BiZn2VO6 [P-1], (010)-oriented surface, top layer O, then ZnO
functional: r²SCAN
height of occupied surface states above the valence-band maximum (VBM): 0.17 eV
depth of empty surface states below the conduction band minimum: 0.12 eV
isotropic surface stress f (tensile positive): 0.6 N/m